Simulation summary

Within GFN1-xTB (tight binding), AlBGa2P4 in R3m, #160 is found to have a unit cell volume (hexagonal axes, Z = 3) of 471.4 Å³ and a volume per atom of 19.64 Å³.